Computed values

[DFT-PBEsol] BaCuBi (P-6m2): unit-cell volume = 89.14 Å³, number of atoms in the cell = 3